Computed values

Boltzmann equation in r2SCAN+rVV10, with Hg's mass set to 65.4 run on HgCd₄Te₅ (R3m), temperature: 300, mass of: Hg, mass: 65.4 finished: share of κ_lat due to interband phonon tunnelling at room temperature (r2SCAN, Boltzmann equation, mass substitution on one element) = 6.73 %, Γ_4ph/Γ_total of heat-carrying phonons at room temperature (r2SCAN, BTE, mass of one element changed) = 40.7 %, mean free path above which phonons carry half of the heat at room temperature (Boltzmann transport equation, r²SCAN, altered mass for one element) = 42.9 nm, κ_ph,a (300 K, r2SCAN BTE, modified mass for one atomic species) = 2.28 W m-1 K-1, r2SCAN lattice thermal conductivity κ_lat in the b direction at room temperature from the Boltzmann transport equation with one element's mass altered = 2.28 W m-1 K-1, phonon thermal conductivity in the c direction at room temperature from the BTE with r2SCAN force constants and one element assigned a different mass = 1.97 W m-1 K-1
Boltzmann equation in r2SCAN+rVV10, with Zn's mass set to 24.3 run on Mg₂ZnSe₂S (Cmc2₁), temperature: 300, mass of: Zn, mass: 24.3 finished: share of κ_lat due to interband phonon tunnelling at room temperature (r2SCAN, Boltzmann equation, mass substitution on one element) = 1.01 %, Γ_4ph/Γ_total of heat-carrying phonons at room temperature (r2SCAN, BTE, mass of one element changed) = 11.3 %, mean free path above which phonons carry half of the heat at room temperature (Boltzmann transport equation, r²SCAN, altered mass for one element) = 109.2 nm, κ_ph,a (300 K, r2SCAN BTE, modified mass for one atomic species) = 9.62 W m-1 K-1, r2SCAN lattice thermal conductivity κ_lat in the b direction at room temperature from the Boltzmann transport equation with one element's mass altered = 10.95 W m-1 K-1, phonon thermal conductivity in the c direction at room temperature from the BTE with r2SCAN force constants and one element assigned a different mass = 11.73 W m-1 K-1
Boltzmann equation in r2SCAN, with Cu's mass set to 107.9 run on Cu₂GaAlO₄ (P3̄m1), temperature: 300, mass of: Cu, mass: 107.9 finished: share of κ_lat due to interband phonon tunnelling at room temperature (r2SCAN, Boltzmann equation, mass substitution on one element) = 1.00 %, Γ_4ph/Γ_total of heat-carrying phonons at room temperature (r2SCAN, BTE, mass of one element changed) = 9.0 %, mean free path above which phonons carry half of the heat at room temperature (Boltzmann transport equation, r²SCAN, altered mass for one element) = 122.8 nm, κ_ph,a (300 K, r2SCAN BTE, modified mass for one atomic species) = 32.24 W m-1 K-1, r2SCAN lattice thermal conductivity κ_lat in the b direction at room temperature from the Boltzmann transport equation with one element's mass altered = 32.24 W m-1 K-1, phonon thermal conductivity in the c direction at room temperature from the BTE with r2SCAN force constants and one element assigned a different mass = 53.06 W m-1 K-1
Boltzmann equation in r2SCAN, with Cd's mass set to 200.6 run on Cd2ZnTe3 (Imm2), temperature: 300, grain: 50, mass of: Cd, mass: 200.6 finished: share of κ_lat due to interband phonon tunnelling at room temperature (r2SCAN, Boltzmann equation, mass substitution on one element) = 1.55 %, Γ_4ph/Γ_total of heat-carrying phonons at room temperature (r2SCAN, BTE, mass of one element changed) = 18.4 %, mean free path above which phonons carry half of the heat at room temperature (Boltzmann transport equation, r²SCAN, altered mass for one element) = 171.2 nm, κ_ph,a (300 K, r2SCAN BTE, modified mass for one atomic species) = 3.99 W m-1 K-1, r2SCAN lattice thermal conductivity κ_lat in the b direction at room temperature from the Boltzmann transport equation with one element's mass altered = 3.36 W m-1 K-1, phonon thermal conductivity in the c direction at room temperature from the BTE with r2SCAN force constants and one element assigned a different mass = 3.57 W m-1 K-1
Boltzmann equation in r2SCAN, with Se's mass set to 32.1 run on B1 magnesium selenide, temperature: 300, mass of: Se, mass: 32.1 finished: share of κ_lat due to interband phonon tunnelling at room temperature (r2SCAN, Boltzmann equation, mass substitution on one element) = 1.78 %, Γ_4ph/Γ_total of heat-carrying phonons at room temperature (r2SCAN, BTE, mass of one element changed) = 21.4 %, mean free path above which phonons carry half of the heat at room temperature (Boltzmann transport equation, r²SCAN, altered mass for one element) = 15.3 nm, κ_ph,a (300 K, r2SCAN BTE, modified mass for one atomic species) = 10.96 W m-1 K-1, r2SCAN lattice thermal conductivity κ_lat in the b direction at room temperature from the Boltzmann transport equation with one element's mass altered = 10.96 W m-1 K-1, phonon thermal conductivity in the c direction at room temperature from the BTE with r2SCAN force constants and one element assigned a different mass = 10.96 W m-1 K-1